Within r2SCAN, Mg2ZnIn [P4/mmm] is found to have a single-crystal elastic constant C11 of 87.1 GPa, a single-crystal elastic constant C12 of 27.7 GPa, a single-crystal elastic constant C13 of 37.6 GPa, a single-crystal elastic constant C33 of 84.3 GPa, a single-crystal elastic constant C44 of 19.9 GPa and a single-crystal elastic constant C66 of 22.9 GPa.
Within r²SCAN+rVV10, MgZr4Te8 [C2/m] is found to have a single-crystal elastic constant C44 of 24.3 GPa, a single-crystal elastic constant C55 of 23.0 GPa, a single-crystal elastic constant C66 of 33.0 GPa, a single-crystal elastic constant C15 of 4.4 GPa, a single-crystal elastic constant C25 of -5.8 GPa and a single-crystal elastic constant C35 of -0.7 GPa.
Sr5CaTe6 [C2/m] was studied in r²SCAN+rVV10, where its single-crystal elastic constant C44 equals 31.8 GPa, its single-crystal elastic constant C55 equals 31.8 GPa, its single-crystal elastic constant C66 equals 24.2 GPa, its single-crystal elastic constant C15 equals -10.6 GPa, its single-crystal elastic constant C25 equals 10.6 GPa and its single-crystal elastic constant C35 equals 0.0 GPa.
MgIrAl5 [P4/mmm] was studied in r2SCAN, where its single-crystal elastic constant C11 equals 207 GPa, its single-crystal elastic constant C12 equals 36.5 GPa, its single-crystal elastic constant C13 equals 83.0 GPa, its single-crystal elastic constant C33 equals 113 GPa, its single-crystal elastic constant C44 equals 61.6 GPa and its single-crystal elastic constant C66 equals 17.9 GPa.
Within r2SCAN, Nb3VGa2C2 [P3m1] is found to have a single-crystal elastic constant C11 of 315 GPa, a single-crystal elastic constant C12 of 87.7 GPa, a single-crystal elastic constant C13 of 135 GPa, a single-crystal elastic constant C33 of 290 GPa, a single-crystal elastic constant C44 of 139 GPa and a single-crystal elastic constant C14 of 5.2 GPa.
Within r²SCAN+rVV10, C4H7ClN2Na2O4S [Imma] is found to have a single-crystal elastic constant C44 of 18.8 GPa, a single-crystal elastic constant C55 of 9.4 GPa and a single-crystal elastic constant C66 of 4.1 GPa.
Within r²SCAN+rVV10, BiAsN [C2/m] (remark: elastically unstable) is found to have a single-crystal elastic constant C46 of -0.1 GPa.
Tb4SiBr6 [Pbam] was studied in r²SCAN+rVV10, where its single-crystal elastic constant C44 equals 10.2 GPa, its single-crystal elastic constant C55 equals 8.4 GPa and its single-crystal elastic constant C66 equals 27.4 GPa.
LaY2As3 [P-3m1] was studied in r²SCAN+rVV10, where its single-crystal elastic constant C11 equals 144 GPa, its single-crystal elastic constant C12 equals 39.3 GPa, its single-crystal elastic constant C13 equals 53.0 GPa, its single-crystal elastic constant C33 equals 133 GPa, its single-crystal elastic constant C44 equals 66.3 GPa and its single-crystal elastic constant C14 equals 18.9 GPa.
Within r2SCAN, disodium metasilicate (Na2SiO3) [Cmc21] is found to have a single-crystal elastic constant C11 of 131 GPa, a single-crystal elastic constant C12 of 52.1 GPa, a single-crystal elastic constant C13 of 32.8 GPa, a single-crystal elastic constant C22 of 112 GPa, a single-crystal elastic constant C23 of 39.9 GPa and a single-crystal elastic constant C33 of 127 GPa.
Sn4SbTe3 [I4/mmm] was studied in r²SCAN+rVV10, where its single-crystal elastic constant C11 equals 117 GPa, its single-crystal elastic constant C12 equals 26.8 GPa, its single-crystal elastic constant C13 equals 11.9 GPa, its single-crystal elastic constant C33 equals 109 GPa, its single-crystal elastic constant C44 equals 14.7 GPa and its single-crystal elastic constant C66 equals 14.3 GPa.
Mo3Cr2MnB4 [Amm2] was studied in r2SCAN, where its single-crystal elastic constant C11 equals 498 GPa, its single-crystal elastic constant C12 equals 172 GPa, its single-crystal elastic constant C13 equals 148 GPa, its single-crystal elastic constant C22 equals 542 GPa, its single-crystal elastic constant C23 equals 146 GPa and its single-crystal elastic constant C33 equals 478 GPa.